First-principles data

When Ta$_2$BS$_2$ [P$\bar{3}$m1] is calculated with r²SCAN+rVV10, the energy width of the hyperbolic regime is 0.92 eV, the C* is 9, the L* is 58, the color coordinate a* is -2, the CIELAB b* is -9 and the smallest eigenvalue of the plasma frequency tensor is 0.99 eV.